* RbLaSe2 (R-3m): PBEsol volume of the conventional unit cell (hexagonal axes, 12 atoms) 396.3 Å³
* AgCuIn2Te4 (I-42m): HSE06 volume of the conventional unit cell 515.9 Å³, number of atoms in the cell 16